B8 aluminium arsenide by r²SCAN -> resistivity at 300 K of a square wire 8 nm wide in r2SCAN, with any correction for spin-orbit coupling 52.7 μΩ cm, Drude lifetime of the electrons at 300 K in r2SCAN, with any correction for spin-orbit coupling 9.6 fs, phonon-limited resistivity at 77 K by Ziman's formula in r2SCAN, with any correction for spin-orbit coupling 6.31 μΩ cm, plasma energy in r2SCAN, with any correction for spin-orbit coupling 3.63 eV, rise of the phonon-limited resistivity with temperature at 300 K in r2SCAN, with any correction for spin-orbit coupling 0.362 % per K, ratio of the highest to the lowest resistivity by direction in r2SCAN, with any correction for spin-orbit coupling 1.57
orthorhombic PbCsBr$_{2}$Cl (Cmcm, no. 63) by HSEsol -> volume 36.2 Å³ per atom
tetragonal Al$_{2}$FeMgLa (P4/mmm, no. 123) by r²SCAN -> net magnetic moment 0.00 μB per atom
orthorhombic ZnCo$_{2}$Y$_{2}$ (Immm, no. 71) by r²SCAN -> plasma frequency 3.68 eV, rms Fermi velocity 4.12 ×10⁵ m/s, resistivity times mean free path 16.2 ×10⁻¹⁶ Ω m², lowest plasma frequency 3.11 eV, highest plasma frequency 4.19 eV, resistivity times mean free path along best axis 13.2 ×10⁻¹⁶ Ω m²
Mg4TiAu5 (Pmmm) by r²SCAN -> formation energy -0.57 eV per atom
monoclinic CeBaNa$_{2}$Se$_{4}$ (P2/m, no. 10) by r2SCAN+rVV10 -> volume 28.8 Å³ per atom
CsKRb2Na4Te4 (I4mm) by MACE-MPA-0 (machine-learned potential) -> elastic constant C44 7.87 GPa, Poisson's ratio (Hill average) 0.282, longitudinal speed of sound in a polycrystal 2.849 km/s, transverse speed of sound in a polycrystal 1.569 km/s, elastic Debye temperature 154.9 K
InGa7As8 (F-43m), holes by HSE06 with spin–orbit coupling -> highest power factor over relaxation time (300 K) 7.9 ×10¹⁰ W/(m K² s), highest power factor over relaxation time (600 K) 28 ×10¹⁰ W/(m K² s), highest power factor over relaxation time (900 K) 52 ×10¹⁰ W/(m K² s)
monoclinic SnAu$_{4}$Ag (C2/m, no. 12) by r²SCAN -> electrons per atom (filled shells, Ag 4d) 9.8, band centre from the Fermi level (filled shells, Ag 4d) -4.84 eV, electrons per atom (filled shells, Au 5d) 9.7, band centre from the Fermi level (filled shells, Au 5d) -4.60 eV, electrons per atom (filled shells, Sn 5s) 1.7, band centre from the Fermi level (filled shells, Sn 5s) -7.47 eV
monoclinic Bi$_{2}$Ba$_{2}$O$_{5}$ (P2$_{1}$/c, no. 14) by SCAN -> mean electron effective mass 0.59 electron masses
monoclinic HfNa$_{2}$Cl$_{4}$Br$_{2}$ (C2/m, no. 12) by PBEsol -> volume 28.6 Å³ per atom
Ti2Ni2Ag (P4/mbm) by r²SCAN -> bulk modulus 155 GPa
monoclinic Ga$_{3}$MnLa$_{3}$ (C2/m, no. 12) by r²SCAN -> bulk modulus 51 GPa
Rh5Zn6 (Immm) by r²SCAN -> shear modulus 61.6 GPa, Young's modulus 164 GPa, Poisson ratio 0.33, density 9.71 g/cm³, hydrostatic bulk modulus 164 GPa, universal anisotropy index 0.62
orthorhombic TiBi$_{2}$O$_{5}$ (Cmc2$_{1}$, no. 36) by HSE06 -> calculated least direct gap 3.90 eV, density 7.06 g/cm³, energy above competing phases -8 meV/atom
monoclinic Cs$_{2}$SiSe$_{3}$ (C2/m, no. 12) by HSE06 -> calculated band gap 3.16 eV